First-principles data

cadmium beryllium telluride CdBeTe₂ (I-42d), point defect Teᵢ by r2SCAN+rVV10 with HSE06 band edges → N_unpaired (q = +2) 0.00, N_unpaired (q = +1) 1, N_unpaired (q = 0) 0.00, N_unpaired (q = -1) 1, N_unpaired (q = -2) 0.00
CaNi4O8 (R-3m), (01-18) surface by DFT (r2SCAN) → surface ionization potential 5.52 eV
palladium boride Pd₃B (P6₃22) by DFT (r2SCAN) → interband contribution to ε_2 at 3 eV 9.6, interband contribution to ε_2 at 5 eV 6.7
Eu₂H₃Cl (P-3m1) by DFT (r2SCAN) → conduction-band effective mass parallel to the ab plane 0.74 mₑ, conduction-band effective mass along c 0.49 mₑ